First-principles data

Compound, Symmetry, System, Method, Remark, Result, observed
hexagonal LiCdBO3, -, -, r²SCAN, -, crystal density 4.56 g/cc; energy above the convex hull of competing phases -19 meV/atom; cohesion energy 5.04 eV atom⁻¹, "density = 4.5 g/cm³ (hexagonal, single crystal)"
C18H10CuN4O4, P-1, -, r²SCAN+rVV10, -, formation energy per atom -0.16 eV atom⁻¹, -
GaP, -, "O migration by the interstitial mechanism, zinc-blende, charge 0", r²SCAN, -, migration energy barrier for 3D percolation 2.33 eV, -
PbAlO(BO3), Pnma, -, rVV10, -, formation energy per atom -2.48 eV atom⁻¹, -
BaZnBi2, I4/mmm, "neutral Zn vacancy, Zn-rich", r²SCAN+rVV10, -, defect formation energy (no ionic relaxation) 0.80 eV, -
Mo1 Nb1 Se4, P-6m2, -, r²SCAN+rVV10, -, orbital-resolved DOS at E_F for Nb 4d (eV⁻¹ per Nb atom) 0.47; orbital-resolved DOS at E_F for Mo 4d (eV⁻¹ per Mo atom) 0.040; orbital-resolved DOS at E_F for Se 4p (eV⁻¹ per Se atom) 0.036, -
"amorphous zirconium-copper-aluminum-nickel (47 at.% Zr, 31 at.% Cu, 13 at.% Al and 9 at.% Ni)", -, -, r²SCAN, a learned potential made the glass; this method failed its lab check, thermal conductivity at 100 K 1.90 W m⁻¹ K⁻¹; thermal conductivity at 150 K 2.66 W m⁻¹ K⁻¹; thermal conductivity at 200 K 3.39 W m⁻¹ K⁻¹; thermal conductivity at 250 K 4.10 W m⁻¹ K⁻¹; thermal conductivity at 400 K 6.20 W m⁻¹ K⁻¹; thermal conductivity at 500 K 7.61 W m⁻¹ K⁻¹, -
Y2Zr3Zn2, R3m, "(01-12) surface, ending in Zr over Zr and Zn", r²SCAN, -, work function 3.13 eV, -
C5H4LiNO3S, P-1, -, r²SCAN+rVV10, -, m_e* at 6° from the (010) plane normal 9.4 m_e; electron mass 6° off the c-axis 16 m_e, -
Ag2HfAs2O6, C2/m, -, r²SCAN, -, energy above the convex hull 84 meV/atom; cohesion energy 4.85 eV atom⁻¹; crystal density 5.72 g/cc; ΔE_f with SOC -1.673 eV atom⁻¹, -
Ir1 La8 S3 Se4(10-11) slab, R-3m, "terminated by 2 Se (out of Se2S2), with 4 La beneath", r²SCAN+rVV10, -, work function 4.04 eV, -
Bi1 C1 K3 Mg1 N2, P3m1, -, HSE, -, computed bandgap energy 1.10 eV, -
chalcopyrite CuGaTe2, -, "+3% uniaxial strain along [100], other dimensions held", r²SCAN, -, strain energy 5.852 meV/atom; tension-positive uniaxial stress 2.252 GPa, -
La6 P2 S3 Si1, C2/m, "neutral interstitial silicon, 36-atom cell", HSE, -, electronic density of states near the Fermi level (within about 0.4 eV) 0.302 states/eV per atom, -
O4 Sb1 V1, C2/c, -, r²SCAN, -, volume per atom 13.2 Å³ per atom, -
Ba2 In1 Pd6 Zn1, R-3, -, r²SCAN, -, d_NN(Pd–Zn) 2.54 Å; d_NN(Pd–In) 2.69 Å; d_NN(Ba–Pd) 3.22 Å, -
Si1 V2, I4/mcm, -, GGA-PBEsol, -, lowest zone-centre optic mode frequency (negative when imaginary) 136.9 cm-1, -
"RbCl(110) [Fm-3m] on an InSb(110) [F-43m] substrate, coincidence cell 2", -, -, r²SCAN+rVV10 with HSE06 band edges, -, valence band offset of RbCl with respect to InSb -3.93 eV; conduction band offset of RbCl with respect to InSb 2.14 eV, -
Mg5In6Al, Immm, -, HSE, -, electronic density of states near the Fermi level (within about 0.4 eV) 0.360 states/eV per atom, -
Ba3 Bi1 Rh1, Pm-3m, -, r²SCAN+rVV10, -, average Bader charge of Ba 1.10 e; average Bader charge of Rh -1.45 e; average Bader charge of Bi -1.85 e, -
ilmenite NaBiO3, R-3, -, "r²SCAN with the gap of HSE06, with independent particles", -, largest principal value of the long-wavelength refractive index n_∞ 2.01; oscillator energy in the single-oscillator model of refractive index dispersion 7.0 eV, -
S3 Se1 Sn1 Ta1, P3m1, -, HSE06+D3(BJ), -, computed bandgap energy 0.00 eV, -
Au1 Nb8, I4/mmm, -, SevenNet-0 (machine-learned potential), -, C44 8.80 GPa; polycrystalline Poisson's ratio ν (Hill average) 0.474; polycrystalline longitudinal sound velocity 4.438 km s⁻¹; transverse wave speed c_T in a polycrystalline solid 0.985 km s⁻¹; Debye temperature from elastic constants 127.2 K, -
Ca3Cu2Zn2As4, P-3m1, -, HSE06 + spin-orbit coupling, -, undoped thermopower S at 300 K with relaxation time inversely proportional to the DOS 804 uV/K; undoped thermopower S at 600 K with relaxation time inversely proportional to the DOS 462 uV/K; undoped thermopower S at 900 K with relaxation time inversely proportional to the DOS 337 uV/K, -
La2 Mg6 Si3, P-62m, -, r²SCAN, -, zz component of the La electric-field-gradient tensor in its principal axis system -5.42 ×10²¹ V/m²; quadrupole asymmetry parameter for lanthanum 0.00; absolute value of the nuclear quadrupole coupling constant of lanthanum 27.0 MHz; highest La NQR frequency 5.78 MHz; zz component of the Si electric-field-gradient tensor in its principal axis system -0.88 ×10²¹ V/m²; quadrupole asymmetry parameter for silicon 0.13, -
Co1 O8 Pt3, R-3m, -, r²SCAN+rVV10, -, energy above the convex hull 98 meV/atom; cohesion energy 4.54 eV atom⁻¹; crystal density 9.42 g/cc; ΔE_f with SOC -0.718 eV atom⁻¹, -
Cd5 Hg1 Se4 Te2, P3m1, -, GGA-PBEsol, -, Hill shear modulus 13.69 GPa; Hill Young's modulus E_H 37.45 GPa; C11 65.98 GPa; C12 40.65 GPa; C13 33.69 GPa; C33 77.27 GPa, -
ordered SnS0.5Te1.5, P-3m1, -, r²SCAN+rVV10, -, computed bandgap energy 0.00 eV, -
Mg3Zn5Ga2, C2/c, -, r²SCAN, -, real permittivity ε′ at 633 nm -36; imaginary relative permittivity (2nk) at 633 nm 28, -
AsTe3, R-3m, -, r²SCAN+rVV10, -, computed band-gap energy (incl. SOC) 0.00 eV, -
layered perovskite K2NiF4, -, -, r²SCAN+U, -, axial strain ε_a (%) at a volume strain of 1% 0.31; percent expansion of the c axis for 1% volume expansion 0.38, -
Ag1 Se1 Te1 Y1, P2_1, -, r²SCAN+rVV10 and r²SCAN, signs depend on the cell's orientation, piezoelectric constant e34 0.25 C/m²; piezoelectric constant e36 0.00 C/m², -